Computed values

Calculations on tetragonal PdMoTa6 in I4/mmm with DFT (r2SCAN) yield a mean Ta Bader volume of 16.8 Å^3, a mean Mo Bader volume of 18.4 Å^3 and a mean Pd Bader volume of 18.8 Å^3.
Calculations on monoclinic In2Ba5 in C2/c with DFT (r2SCAN) yield a mean Ba Bader volume of 40.2 Å^3 and a mean In Bader volume of 67.0 Å^3.
With DFT (r2SCAN), we obtain for orthorhombic Al3MoTi2 in Cmmm a mean Ti Bader volume of 11.7 Å^3, a mean Mo Bader volume of 22.7 Å^3 and a mean Al Bader volume of 15.8 Å^3.
Calculations on tetragonal GaCoNiO4 in P4_122 with r2SCAN+U yield a mean Ni Bader volume of 8.2 Å^3, a mean Co Bader volume of 7.1 Å^3, a mean Ga Bader volume of 8.8 Å^3 and a mean O Bader volume of 10.9 Å^3.